DFT results

Q: What does GGA-PBE give for TaBeB (space group Pnma)?
A: The compression modulus is 231 GPa.

Q: What does r²SCAN+rVV10 give for TiTl2F6 (space group #225)?
A: The density is 6.28 g/cm3, the signed distance to the hull of all other phases (positive above) is 31 meV atom⁻¹ and the atomisation energy per atom is 4.65 eV atom⁻¹.

Task: estimate the r²SCAN+rVV10 result for TaTi2CuS6 (space group #148).
Answer: density 5.06 g/cm3, atomisation energy per atom 5.36 eV atom⁻¹ and DOS(EF) 0.469 per eV per atom

Q: What does PET-OMat-S (machine-learned potential) give for VNiSi (space group F-43m)?
A: The formation energy from the elements is -0.36 eV atom⁻¹.

Q: What does r²SCAN+rVV10 give for NiCN2 (space group #166)?
A: The density is 4.22 g/cm3, the signed distance to the hull of all other phases (positive above) is 31 meV atom⁻¹ and the atomisation energy per atom is 5.55 eV atom⁻¹.

Q: What does r²SCANh give for Mg2SrCl6 (space group #162)?
A: The net magnetic moment μ is 0.00 Bohr magnetons per atom.

Q: What does GGA-PBEsol give for Mn3SSe2 (space group #12) (+1.5% biaxial strain in the (010) plane)?
A: The computed band gap is 0.34 eV.

Q: What does GGA-PBEsol give for 2H-SiC (space group #186) (-2.25% biaxial strain in the (10-10) plane, other dimensions held)?
A: The lowest q = 0 optical phonon frequency ν_opt (minus sign if imaginary) is 248.7 cm^-1.

Task: estimate the vdW-DF-C09 result for beta-NaN3 (started as R-3m).
Answer: lowest q = 0 optical phonon frequency ν_opt (minus sign if imaginary) 127.6 cm^-1

Q: What does HSE give for Sn4In3P3S4 (space group #160)?
A: The computed band gap is 0.74 eV.

Task: estimate the r²SCAN+rVV10 result for Ge(AsO4)(OH)·H2O (space group #2).
Answer: atomic volume 10.0 Å3/atom

Q: What does DFT-LDA give for LiKTe (space group #129) (remark: doubtful)?
A: The hole eff. mass (directional harmonic avg.) is 0.592 m0.